First-principles data

Compound & Space group & Method & Remark & Total spin moment per formula unit [μB] \\
\hline
Ta$_4$Ni$_4$Si$_7$ & I4/mmm & DFT (PBE) & - & 0.00 \\
CuNi$_2$CrO$_6$ & R$\bar{3}$m & r²SCAN+U & - & 3.0 \\
MgSc6C2O6 & Fm-3m & r²SCANh & - & 0.00 \\
GdAg$_{16}$In$_{14}$GaSe$_{16}$S$_{16}$ & P1 & r²SCAN+rVV10 & the magnetic order is undecided & 7.00 \\
TmCuAgIn & F$\bar{4}$3m & DFT (r2SCAN) & 4f moments left out & 0.00 \\
CdMnSe$_2$ & P$\bar{3}$m1 & DFT (PBEsol) & not the ground state & 4.91 \\
ZrCo$_3$Rh$_4$ & I4/mmm & DFT (r2SCAN) & - & 7.9 \\
PbCo$_2$(AsO$_4$)$_2$ & R$\bar{3}$ & r²SCAN+U & - & 0.00 \\
LaCoIn5 & P4/mmm & DFT (PBE) & - & 0.00 \\
FePtO3 & Cmmm & PBEsol+SOC & another spin order may be lower & 3.00 \\
MoReIr$_2$ & Cmcm & DFT (r2SCAN) & - & 0.00 \\
Cr$_2$WO$_6$ & Pbcn & r²SCAN+U & - & 0.00 \\